Computed values

monoclinic Ni₃PtTe₈ (C2/m, No. 12) / r²SCAN+rVV10 / shear modulus: 29.5 GPa / Young's modulus: 75.1 GPa / Poisson ratio: 0.27 / density: 8.28 g/cm³ / hydrostatic bulk modulus: 47.8 GPa / universal anisotropy index: 2.2
rhombohedral Pb₃CdS₂Se₂ (R3m, No. 160), applied [11-20]–[1-100] shear of +1.2% / HSE06 / lowest optical phonon at the zone centre (negative if imaginary): 33.87 cm⁻¹
Cu2NpRuO8 (Cmmm), 99Ru Mössbauer spectrum / r²SCAN / isomer shift against Ru metal (Ru): 0.14 mm/s / quadrupole coupling (Ru): 0.40 mm/s / field gradient Vzz (Ru): 5.20 ×10²¹ V/m² / field gradient's asymmetry (Ru): 0.12
tetragonal LaYMg₂ (P4/mmm, No. 123) / r²SCAN / colour CIELAB (L*): 81 / colour CIELAB (a*): 3 / colour CIELAB (b*): 3 / colour CIELAB (C*): 4
cubic ScTiNi₄ (F-43m, No. 216) / r²SCAN / lowest optical phonon at the zone centre (negative if imaginary): 76.14 cm⁻¹
trigonal SrCuAlSi₂S₇(10-10) surface (P3₁, No. 144) / r²SCAN (remark: may be polar) / surface energy: 0.48 J/m²
Au2Sb3Xe2F19 (P-1) / r²SCAN+rVV10 shifted to the HSE06 gap / computed onset above band gap: 0.06 eV / onset of direct absorption at 10 per μm: 1.45 eV
monoclinic YIrF₇ (P2₁/c, No. 14) / HSE06 / computed least direct gap: 2.26 eV
orthorhombic Ba₂ZnS₃ (Pnma, No. 62) / the study of doping limits (r²SCAN, against HSE06's band edges) / n-type doping limit below the conduction-band bottom: 0.21 eV / p-type doping limit above the valence-band top: 0.20 eV
Ag (Fm-3m), Mn migration by the vacancy mechanism, fcc, on Ag's site, paired with a vacancy of Ag / r²SCAN / migration barrier (in all three dimensions): 0.63 eV / top of the highest hop in which the guest moves: 0.59 eV / activation energy of diffusion: 1.47 eV / vacancy formation energy: 0.86 eV / solute-vacancy binding energy (positive if they attract): 0.02 eV; vs experiment: Ag (phase not stated): activation energy of diffusion 196 kJ/mol (for Mn, 883 to 1212 K, radiotracer)
Li4Cr2Si3O10 (C2/c) / r²SCAN+U / electrons per atom (filled shells, Cr 3d): 4.4 / band centre from the valence band top (filled shells, Cr 3d): -1.53 eV / electrons per atom (filled shells, Si 3p): 0.9 / band centre from the valence band top (filled shells, Si 3p): -6.68 eV / electrons per atom (filled shells, O 2p): 5.2 / band centre from the valence band top (filled shells, O 2p): -5.09 eV
tetragonal Ca₄ZnCoSi₄O₁₄ (P-4, No. 81) / r²SCAN+U / magnetic moment: 0.12 μB per atom
BaZn2Sb2 (Pnma), at 300 K / r²SCAN+rVV10 / cubic forces at classical thermal displacements percent of harmonic: 23 / four phonon percent of heat carrying phonons scattering: 10 / tunnelling percent of conductivity: 10
hexagonal MgZn₆Ga₆ (P6/mmm, No. 191) / r²SCAN / volume: 16.6 Å³ per atom
monoclinic Y₄NiGa (P2₁/m, No. 11) / r²SCAN / plasma frequency: 1.56 eV / rms Fermi velocity: 1.74 ×10⁵ m/s / resistivity times mean free path: 39.4 ×10⁻¹⁶ Ω m² / lowest plasma frequency: 1.06 eV / highest plasma frequency: 1.99 eV / resistivity times mean free path along best axis: 28.2 ×10⁻¹⁶ Ω m²
MnFe2Rh9 (P4/mmm) / r²SCAN / formation energy: -0.15 eV per atom
tetragonal gallium antimonate (GaSbO₄) (I4₁md, No. 109) / r²SCAN / gap slope with pressure: 48.6 meV/GPa / computed gap slope with log volume: -10.3 eV / computed least direct gap slope with log volume: -10.3 eV / hydrostatic bulk modulus: 211 GPa
hexagonal SrLaPt₈B₂ (P6/mmm, No. 191) / r²SCAN / absorption of a small sphere in water (400 to 700 nm): 15 μm²/μm³ / absorption of a small sphere in water (700 to 1350 nm): 5.1 μm²/μm³
La2CoIrO6 (P21/c), (011) surface / r²SCAN / surface energy: 1.34 J/m²
trigonal MgHgS₂ (P3m1, No. 156) / SevenNet-0 (machine-learned potential) / lowest optical phonon at the zone centre (negative if imaginary): 21.05 cm⁻¹
monoclinic SbSe₂ (C2/m, No. 12) / r²SCAN and r²SCAN+rVV10 / electronic permittivity: 12.0 / ionic permittivity: 84.5 / refractive index: 3.46 / birefringence: 1.124 / reflectance below the gap: 0.305 / electronic polarisability: 16.0 Å³ per formula unit
cubic Pb₂SmAl₃O₈ (Pn-3m, No. 224), Tl replacing Pb / r²SCAN with HSE06 band edges (remark: further charges may be stable; The perfect crystal gains by a distortion that a defect or a carrier set off in another calculation, so it is probably unstable at 0 K, and these numbers are for the undistorted form) / zero phonon line (electron capture at charge 0): 2.87 eV / relaxation energy (electron capture at charge 0): 1.29 eV / mean phonon energy (electron capture at charge 0): 43 meV / lower bound on the Huang Rhys factor (electron capture at charge 0): 30.2 / classical barrier to nonradiative capture (electron capture at charge 0): 0.49 eV / emission peak if radiative (electron capture at charge 0): 1.58 eV
tetragonal AgCdHgAlTe₄ (I-4, No. 82) / HSE06 / shear modulus (Hill average): 16.34 GPa / Young's modulus (Hill average): 43.43 GPa / energy of mixing from AgHg2AlTe4 and AgCd2AlTe4 in the I-42m structure: 0.843 meV/atom / Poisson's ratio (Hill average): 0.329 / longitudinal speed of sound in a polycrystal: 3.263 km/s / transverse speed of sound in a polycrystal: 1.647 km/s
orthorhombic Rb₃AuPb₄(1 0 0) surface (Pmmn, No. 59), Pb-terminated, with Rb₃AuPb₂ beneath, from the bulk band edges / r²SCAN / surface electron affinity: 2.75 eV